Simulation summary

strontium magnesium phosphide (SrMg2P2) [P-3m1] | DFT-PBEsol | cell volume: 113.6 Å³ | number of formula units Z: 1
Fe1 Hf1 O9 Ru1 Sr3 [P3m1] | DFT-r2SCAN (remark: doubtful) | cell volume: 182.0 Å³ | number of atoms in the cell: 15
hafnium nickel antimonide (HfNi6Sb) [P4/mmm] | DFT-r2SCAN | cell volume: 100.6 Å³ | number of atoms in the cell: 8
Sc4GeBiTe2 [P2/m] | r2SCAN+rVV10 | cell volume: 196.8 Å³ | number of atoms in the cell: 8
lanthanum rhodium palladium arsenide (La2Rh4PdAs3) [P-4m2] | DFT-r2SCAN | cell volume: 185.7 Å³ | number of atoms in the cell: 10 | volume per atom: 18.57 Å³
La2Co2Cu [Immm] | DFT-r2SCAN | cell volume (10 atoms): 199.9 Å³ | volume per atom: 19.99 Å³
Ba2 P1 Sb2 Sn2 [C2/m] | r2SCAN+rVV10 | cell volume (Z = 2): 460.6 Å³ | volume per atom: 32.90 Å³
Ge3 Pt2 Si1 Ti4 [Amm2] | PET-MAD-S 1.6 (machine-learned potential) | cell volume (20 atoms): 311.8 Å³